Computed values

Within r2SCAN, skutterudite CoP3 is found to have an E_hull of 0.0 meV/atom, a cohesive energy of 4.23 eV/atom, an electronic density of states at the Fermi level N(EF) of 0.015 per eV per atom, a band value of the electronic specific heat coefficient of 0.12 mJ/(mol K²) and a density ρ of 4.44 g cm⁻³. In experiments on it, the density is 4.41 g/cm³ (skutterudite, 298 K, X-ray density).

Ti4CSb2N (P-3m1, no. 164) was studied in r2SCAN, where its E_hull equals 74 meV/atom, its cohesive energy equals 5.49 eV/atom, its electronic density of states at the Fermi level N(EF) equals 0.49 per eV per atom, its band value of the electronic specific heat coefficient equals 9.20 mJ/(mol K²), its density ρ equals 6.51 g cm⁻³ and its formation enthalpy with spin-orbit coupling equals -0.962 eV/atom.

Within r2SCAN, Ca5Si3 (I4/mcm, no. 140) is found to have an E_hull of 0.0 meV/atom, a cohesive energy of 3.62 eV/atom, an electronic density of states at the Fermi level N(EF) of 0.25 per eV per atom, a band value of the electronic specific heat coefficient of 4.64 mJ/(mol K²) and a density ρ of 2.19 g cm⁻³. Experimentally, it has a density of 2.22 g/cm³ (Cr5B3 type, single crystal, X-ray density).

La4SbTeS2 (Imma) was studied in r²SCAN+rVV10, where its E_hull equals 41 meV/atom, its cohesive energy equals 5.60 eV/atom, its electronic density of states at the Fermi level N(EF) equals 0.48 per eV per atom, its band value of the electronic specific heat coefficient equals 9.04 mJ/(mol K²), its density ρ equals 6.10 g cm⁻³ and its formation enthalpy with spin-orbit coupling equals -2.054 eV/atom.

Within r2SCAN, Sr2Mg2Ga (C2/c, no. 15) is found to have an E_hull of 64 meV/atom, a cohesive energy of 2.18 eV/atom, an electronic density of states at the Fermi level N(EF) of 0.57 per eV per atom, a band value of the electronic specific heat coefficient of 6.70 mJ/(mol K²) and a density ρ of 3.15 g cm⁻³.

Within r2SCAN, CaPd3Au2 (P6/mmm, no. 191) is found to have an E_hull of 0.0 meV/atom, a cohesive energy of 4.02 eV/atom, an electronic density of states at the Fermi level N(EF) of 0.45 per eV per atom, a band value of the electronic specific heat coefficient of 6.42 mJ/(mol K²), a density ρ of 11 g cm⁻³ and a formation enthalpy with spin-orbit coupling of -0.484 eV/atom.

HfRhPdCu (Pmmm, no. 47) was studied in r2SCAN, where its E_hull equals 0.0 meV/atom, its cohesive energy equals 5.65 eV/atom, its electronic density of states at the Fermi level N(EF) equals 0.17 per eV per atom, its band value of the electronic specific heat coefficient equals 1.56 mJ/(mol K²), its density ρ equals 12.62 g cm⁻³ and its formation enthalpy with spin-orbit coupling equals -0.705 eV/atom.

Ba2SeI (R-3m, no. 166) was studied in r²SCAN+rVV10, where its E_hull equals 0.0 meV/atom, its cohesive energy equals 4.17 eV/atom, its electronic density of states at the Fermi level N(EF) equals 0.47 per eV per atom, its band value of the electronic specific heat coefficient equals 4.40 mJ/(mol K²), its density ρ equals 5.17 g cm⁻³ and its formation enthalpy with spin-orbit coupling equals -2.012 eV/atom.